Calculated properties

Q: What does r²SCAN give for the crystalline Zr3MoN4–a-Al2O3 interface, interfacial oxygen 7 nm⁻² (remark: a learned potential made the glass)?
A: The work function of the metal surface exposed by separating the interface is 5.256 eV.

Task: estimate the r²SCAN result for LuZr on amorphous ZrO2 (remark: a learned potential made the glass).
Answer: work function of the metal surface exposed by separating the interface 3.18 eV and unrelaxed interfacial separation energy per unit area 4.52 J m-2